## Ta2Y3La2O12 in C2/m
r2SCAN+D3(BJ)-ATM results
volume of the conventional unit cell (Z = 2): 537.3 Å³